crystal & space group & system & theory & median heat-carrier speed in the least thermally conductive direction [km s⁻¹] & median relaxation time of heat-carrying phonons along the lowest-κ direction [ps] \\
\hline
RbPd$_2$O$_3$ & R$\bar{3}$m, no. 166 & T/K = 600 & r²SCAN & 1.8 & 8.4 \\